{"compound": "Zn2OSe", "space_group": "I-42d", "method": "HSE06", "heat of formation [eV atom⁻¹]": -1.10}
{"compound": "HfGe2O6", "space_group": "C2/c", "system": "(100)-oriented surface, O-terminated, with Hf beneath, from the bulk band edges", "method": "HSE06", "surface electron affinity (EA) [eV]": 3.16}
{"compound": "zircon-type CrYO4", "method": "r²SCAN", "maximum local magnetic moment [μB]": 0.80, "μ_0M_s [T]": 0.15, "ferromagnetic stabilization energy relative to the lowest competing magnetic order [meV per magnetic atom]": 16}
{"compound": "Hf2NiS4", "space_group": "Cm", "system": "p-type carriers", "method": "r2SCAN + spin-orbit coupling", "remark": "The undoped crystal's own electrons and holes change the coefficient by 10 μV/K or more up to 10¹⁸ per cm³ at 300 K, up to 10¹⁹ at 600 K and up to 10²⁰ at 900 K, and the second set's often at heavier doping and lower temperature too. Those values, of which some even have their sign reversed, hang on the gap, and on giving electrons and holes the same relaxation time. r2SCAN usually makes a gap too narrow. HSE06 gives these bands a gap of 0.88 eV", "thermoelectric power at 600 K and a carrier density of 1e+18 cm⁻³ [uV/K]": -11, "thermoelectric power at 600 K and a carrier density of 1e+19 cm⁻³ [uV/K]": 156, "thermoelectric power at 600 K and a carrier density of 1e+20 cm⁻³ [uV/K]": 172, "thermoelectric power at 600 K and a carrier density of 1e+21 cm⁻³ [uV/K]": 93}
{"compound": "TaZr2S6", "space_group": "C2/m", "method": "r2SCAN+rVV10", "layer thickness between outermost atomic planes [Å]": 3.00, "lattice strain on going from bulk to free-standing monolayer [%]": 0.0, "centre-to-centre layer separation in the crystal [Å]": 5.89, "minimum interlayer atom–atom distance [Å]": 3.53}
{"compound": "NiFe7", "space_group": "Cmmm", "method": "PBEsol", "magnetic moment [μB per atom]": 1.99}
{"compound": "Ti2CaO5", "space_group": "Pbam", "system": "O vacancy (V_O), Wyckoff position 4f (0, 0.5, 0.29)", "method": "r2SCAN with HSE06 band edges", "remark": "further charges may be stable", "unpaired-electron count n_unp at a net charge of +2": 0.00, "unpaired-electron count n_unp at a net charge of +1": 1}
{"compound": "Cu2KCs3P2", "space_group": "Pm", "method": "r2SCAN+rVV10", "5p orbital population per Cs atom (occupied states)": 5.9, "Cs 5p-band center vs. VBM (occupied states) [eV]": -10.04, "3p orbital population per K atom (occupied states)": 6.0, "K 3p-band center vs. VBM (occupied states) [eV]": -15.47, "3d orbital population per Cu atom (occupied states)": 9.8, "Cu 3d-band center vs. VBM (occupied states) [eV]": -2.28}
{"compound": "Rb2K3InPb8", "space_group": "R-3m", "method": "r²SCAN", "average Bader charge of Rb [e]": 0.72, "average Bader charge of K [e]": 0.77, "average Bader charge of In [e]": -0.06, "average Bader charge of Pb [e]": -0.46}
{"compound": "Mn5Co6As", "space_group": "Immm", "method": "r²SCAN", "cell volume per atom [A^3/atom]": 11.6}
{"compound": "CTe2", "space_group": "P4_2/mnm", "system": "under 2 GPa pressure", "method": "mTASK", "calculated band gap E_g [eV]": 0.94}
{"compound": "CaB4O7", "space_group": "Pmn21", "system": "interstitial Ca", "method": "HSE06", "remark": "further charges may be stable", "(+1/+2) CTL above the VBM [eV]": 6.06, "(+1/+2) CTL below the CBM [eV]": 2.53, "(0/+1) CTL above the VBM [eV]": 7.25, "(0/+1) CTL below the CBM [eV]": 1.34}
{"compound": "MgK2H4", "space_group": "I4/mmm", "method": "r²SCAN", "frequency of the lowest Γ-point optical mode (negative values denote imaginary frequencies) [cm-1]": 114.9}
{"compound": "Ti3GaAl2", "space_group": "P4/mmm", "system": "double counting: fixed, bands: pbesol, kelvin: 600", "method": "PBEsol+DMFT at 600 K with a fixed double counting", "minimum of the magnetic-ion character at the VBM and at the CBM (DMFT, 0 if gapless or if the gap is set by a wide band) [%]": 0.00}
{"compound": "V4CaO10", "space_group": "Pmm2", "method": "r2SCAN+U shifted to the HSE06 gap", "calculated onset energy in excess of the band gap E_g [eV]": 0.05, "energy at which direct absorption first reaches 10 per micrometre [eV]": 4.17, "coefficient of direct absorption for 589 nm light [per μm]": 2.1, "η_max of an ideal 0.5 μm thick solar cell (direct transitions only) [%]": 10.6}
{"compound": "2H-AlN", "system": "H interstitial (H_i)", "method": "r²SCAN", "(-1/+1) CTL above the VBM [eV]": 2.62}
{"compound": "Ge14Sb16Te17Se53 glass (at.%)", "method": "r2SCAN with HSE06's shift", "remark": "a learned potential made the glass", "index of refraction at 1550 nm": 3.118}
{"compound": "Y2O2Se", "space_group": "P6_3/mmc", "method": "r²SCAN", "Pugh ratio (K/G)": 1.83, "longitudinal wave velocity [km s⁻¹]": 6.10, "transverse elastic wave velocity v_t [km s⁻¹]": 3.43, "mean sound velocity v_m [km s⁻¹]": 3.81, "Debye temperature T_D [K]": 439, "κ_ph,min [W/(m K)]": 1.1}
{"compound": "La2YRhO6", "space_group": "P21/c", "method": "r2SCAN shifted to the HSE06 gap", "long-wavelength limit of the optical refractive index n_∞": 2.16, "high-frequency dielectric constant ε_∞": 4.65, "index of refraction at 589 nm": 2.21, "long-wavelength birefringence": 0.032, "birefringence at a wavelength of 589 nm": 0.035, "Abbe no.": 30}
{"compound": "(HfO2)0.824(Al2O3)0.135(Ta2O5)0.041 glass", "method": "r2SCAN+rVV10", "remark": "a learned potential made the glass", "specific heat capacity in the harmonic approximation at 500 K [J g⁻¹ K⁻¹]": 0.366, "specific heat capacity in the harmonic approximation at 600 K [J g⁻¹ K⁻¹]": 0.380}
{"compound": "InGaF4", "space_group": "Cmcm", "method": "HSE06", "high-frequency dielectric constant ε_∞": 2.89, "refractive index n": 1.70, "birefringence": 0.148, "below-bandgap Fresnel reflectance": 0.067, "electronic polarizability [Å³ per formula unit]": 8.72}
{"compound": "IrZrHf2", "space_group": "Cmcm", "method": "r²SCAN", "worst-axis ρ_0λ [×10⁻¹⁶ Ω m²]": 23.0}
{"compound": "TiCuB", "space_group": "P-3m1", "system": "+3% biaxial strain in the (0001) plane", "method": "r²SCAN", "lattice strain Δd/d_0 of the (0001) planes [%]": -2.401}
{"compound": "Ti2Ni2GaSb", "space_group": "I-42d", "system": "at 300 K", "method": "r²SCAN", "phonon thermal conductivity in the a direction inside one 100 nm grain [W/(m K)]": 7.5, "lattice thermal conductivity κ_L of an individual 100 nm crystallite along the b axis [W/(m K)]": 7.5, "grain-interior phonon thermal conductivity parallel to c at 100 nm grain size [W/(m K)]": 6.6}